DFT results

crystal; method; remark; calculated energy gap including band tails [eV]
Si₂₀.₈Y₁₁.₁Al₃.₉O₆₄.₂ glass; r2SCAN; a learned potential made the glass; 4.593